DFT results

With HSE06, we obtain for PbZn11Mo12O48 (C2) a computed band gap with spin-orbit coupling of 3.59 eV, a density of 5.22 g/cm³ and an energy above competing phases of 59 meV/atom. Calculations on monoclinic BaGeO3 (C2/c) with r2SCAN yield an energy above hull of 63 meV/atom, a cohesive energy of 5.33 eV/atom and a density of 5.18 g/cm³. As measured, BaGeO3 (hexagonal) has a density of 4.73 g/cm³. With r2SCAN, we obtain for orthorhombic GaAu2Ca6 (Fmmm) a mean Bader charge (Ca) of 1.20 e, a mean Bader charge (Au) of -2.52 e and a mean Bader charge (Ga) of -2.14 e. With r²SCAN+U shifted to the HSE06 gap, we obtain for orthorhombic NiZnGeO4 (Cmcm) a refractive index at long wavelengths of 1.92, an electronic permittivity of 3.69, a refractive index at 589 nm of 1.96, a birefringence at long wavelengths of 0.057, a birefringence at 589 nm of 0.055 and a Abbe number of 33. With LDA, we obtain for hexagonal SnNiMn (P63/mmc) (lattice parameters set to MnNiGe values) a computed band gap of 0.00 eV. With rVV10, we obtain for rhombohedral Fe2Sb3 (R-3c) (+1.5% isotropic strain within the (0001) plane) (remark: doubtful) a volume of 20.5 Å³/atom. With r²SCAN+U, we obtain for monoclinic PuCsF5 (C2/c) an energy above hull of 84 meV/atom and a density of 4.21 g/cm³. Calculations on FeLiSi2O6 clinopyroxene (P21/c) with r²SCAN+U shifted to the HSE06 gap yield an onset of direct absorption at 1 per μm of 4.13 eV, a computed onset above band gap of 0.07 eV, an onset of direct absorption at 10 per μm of 4.59 eV, a direct absorption at 589 nm of 0.00 per μm and an efficiency of an ideal solar cell 0.5 μm thick by direct absorption of 0.0 %. With r2SCAN, we obtain for hexagonal Zn3Mg4 (P6/mmm) a states at the Fermi level per eV per atom of its element (Zn 3d) of 0.007. With r2SCAN, we obtain for cubic AmPaRa2O6 (Fm-3m) a formation energy of -3.37 eV/atom. Calculations on tetragonal VSiO4 (I41/amd) with HSE06 yield a computed least direct gap of 2.85 eV. With r²SCAN with spin–orbit coupling, we obtain for monoclinic ordered Mg0.5Hg0.5SeO4 (C2/m) a valence spin splitting of 0.00 meV, a valence spin splitting coefficient α of 0.00 eV Å, a conduction spin splitting of 0.00 meV and a conduction spin splitting coefficient α of 0.00 eV Å.